Calculated properties

monoclinic Na3InSnVO6 (C2), start: HSE06 / spin-polarised G₀W₀@HSE06 / margin from the conduction edge up to the lowest empty d level by G0W0 from HSE06 3.62 eV